Calculations on barium iridium trioxide (space group #221) with PBE+D3 yield a cell volume V of 65.60 Å³ and a number of formula units Z of 1.

With r²SCAN, we obtain for Ga1 Ir2 Mo1 Rh4 (space group #123) a cell volume V of 112.2 Å³ and a number of atoms in the cell of 8.

With MACE-MPA-0 (machine-learned potential), we obtain for MgZnCdO3 (space group Cm) a cell volume V of 328.8 Å³, a number of formula units Z of 4 and a volume per atom of 13.70 Å³.

Calculations on Ag1 Cu1 Ge1 Hg1 S4 (space group #82) with PET-OMat-S (machine-learned potential) yield a cell volume V (16 atoms) of 352.0 Å³.